a film of Fe3Al(110) (Fm-3m) on Pt2Si(112) (I4/mmm) was studied in r2SCAN+rVV10, where its ideal work of separation equals 4.23 J/m2, its shortest interfacial contact distance equals 2.40 Å and its work function of the film minus that of the substrate equals -0.43 eV.
I4/mmm Ba2ZnN2(001) on P3121 Se(10-10) was studied in r2SCAN+rVV10, where its ideal work of separation equals 1.11 J/m2, its shortest interfacial contact distance equals 1.85 Å and its interface dipole (ID) equals -2.77 eV.
Within r2SCAN+rVV10, a film of Ir(110) (Fm-3m) on V6Si5(011) (Ibam) is found to have an ideal work of separation of 5.89 J/m2, a shortest interfacial contact distance of 2.32 Å and a work function of the film minus that of the substrate of 1.09 eV.
Within r2SCAN+rVV10, a film of CaPtF6(01-12) (R-3) on Ba3MgNb2O9(0001) (P-3m1) is found to have an ideal work of separation of 0.67 J/m2, a shortest interfacial contact distance of 2.12 Å and an interface dipole (ID) of 1.34 eV.
Within r2SCAN+rVV10, F-43m CdTe(110) on F-43m InP(110) is found to have an ideal work of separation of 0.500 J/m2, a shortest interfacial contact distance of 2.50 Å and an interface dipole (ID) of -0.0839 eV.
a film of Pt3Ge2(100) (Pnma) on Cu(110) (Fm-3m) was studied in r2SCAN+rVV10, where its ideal work of separation equals 3.59 J/m2, its shortest interfacial contact distance equals 2.55 Å and its work function of the film minus that of the substrate equals 0.518 eV.
Cmce KO(110) on Fd-3m Si(100), fit 2 was studied in r2SCAN+rVV10, where its ideal work of separation equals 1.25 J/m2, its shortest interfacial contact distance equals 1.74 Å and its interface dipole (ID) equals -3.61 eV.
Within r2SCAN+rVV10, a film of BN(110) (F-43m) on AgScSe2(10-12) (P-3m1) is found to have an ideal work of separation of 0.48 J/m2, a shortest interfacial contact distance of 2.22 Å and an interface dipole (ID) of -0.16 eV.
Within r2SCAN+rVV10, a film of BaMgF4(010) (Cmc21) on AgAlS2(101) (I-42d) is found to have an ideal work of separation of 0.502 J/m2, a shortest interfacial contact distance of 1.74 Å and an interface dipole (ID) of -0.466 eV.
Within r2SCAN+rVV10, a film of LaCd(110) (Pm-3m) on BaAg5(11-21) (P6/mmm) is found to have an ideal work of separation of 1.62 J/m2, a shortest interfacial contact distance of 2.79 Å and a work function of the film minus that of the substrate of -0.15 eV.
Within r2SCAN+rVV10, CaMoO4(001) covered by CuAu(101) (remark: this method failed a lab check: a work of adhesion's change between two substrates) is found to have an ideal work of separation of 0.50 J/m2, a work of adhesion (limited to the metal's work of cohesion) of 0.50 J/m2 and a Young's contact angle of 130 degrees.
a film of PbSe(100) (Fm-3m) on SrCuAs(10-10) (P63/mmc) was studied in r2SCAN+rVV10, where its ideal work of separation equals 0.86 J/m2 and its shortest interfacial contact distance equals 2.36 Å.
Within r2SCAN+rVV10, a film of Ti3Al(0001) (P63/mmc) on LaRhO3(110) (Pnma) (remark: this method failed a lab check: work of separation) is found to have an ideal work of separation of 5.05 J/m2.
Within r2SCAN+rVV10, a film of ThOSe(001) (P4/nmm) on ZrCl2(0001) (R3m) is found to have an ideal work of separation of 0.25 J/m2, a shortest interfacial contact distance of 3.60 Å and an interface dipole (ID) of 0.66 eV.
Within r2SCAN+rVV10, Fm-3m Au(110) on F-43m BAs(110) (remark: this method failed a lab check: work of separation) is found to have an ideal work of separation of 1.60 J/m2.
P-4m2 InGaP2(100) [zincblende (110)] on Pm-3m SrTiO3(110) was studied in r2SCAN+rVV10, where its ideal work of separation equals 1.19 J/m2, its shortest interfacial contact distance equals 2.21 Å and its interface dipole (ID) equals 1.11 eV.